Computed values

PBEsol gives ordered Tl2Cd0.5Hg0.5SiSe4 [P-42m] (on the lattice of Tl4CdHgSi2Te8) (remark: doubtful) an extinction coefficient at 589 nm of 0.906.